## BaCaHf2O6 in I-42m
DFT (r2SCAN) results
unit-cell volume: 274.4 Å³
number of formula units Z: 2

## Ba2SrTiSn2O9 in P-3m1
rigid-ion Morse (force field) results
unit-cell volume (15 atoms): 201.1 Å³

## Mg2Zn11 in Pm-3
r2SCAN+rVV10 results
unit-cell volume (39 atoms): 584.2 Å³
volume per atom: 14.98 Å³

## W2MoSi6 in Fmmm
PET-OMat-S (machine-learned potential) results
unit-cell volume: 491.2 Å³
number of formula units Z: 4

## Ba2Pt6GaAl in R-3m
DFT (r2SCAN) results
unit-cell volume (hexagonal axes): 656.1 Å³
number of formula units Z: 3

## MnSO4 (manganese sulfate) in Cmcm
MACE-MPA-0 (machine-learned potential) results
unit-cell volume (24 atoms): 310.1 Å³
volume per atom: 12.92 Å³

## HfZrCu2 in P4/mmm
DFT (r2SCAN) results
unit-cell volume: 68.32 Å³
number of formula units Z: 1
volume per atom: 17.08 Å³

## LaAuSeTe in R-3m
DFT (PBEsol) results
unit-cell volume (hexagonal axes, Z = 6): 692.2 Å³

## Pt2NiZn in I4/mmm
DFT (PBEsol) results
unit-cell volume (Z = 2): 107.2 Å³

## 1T-palladium ditelluride
DFT (LDA) results
unit-cell volume: 71.50 Å³
number of atoms in the cell: 3

## Ti3W2Al in P4/mmm
BEEF-vdW results
unit-cell volume (Z = 1): 97.32 Å³

## Cd3SnS2Se2 in Pmm2
DFT (PBEsol) results
unit-cell volume (8 atoms): 174.2 Å³

## NbWIr2 in Pmmm
SevenNet-0 (machine-learned potential) results
unit-cell volume: 62.62 Å³
number of formula units Z: 1
volume per atom: 15.66 Å³

## AlI3O9 in P63
DFT (LDA) results
unit-cell volume (26 atoms): 333.9 Å³

## TlPbZrTaO6 in Aem2
hybrid DFT (HSE06) results
unit-cell volume (40 atoms): 555.2 Å³

## Mn2Co4GaGe in R-3m
DFT (r2SCAN) results
unit-cell volume (hexagonal axes, 24 atoms): 274.8 Å³
volume per atom: 11.45 Å³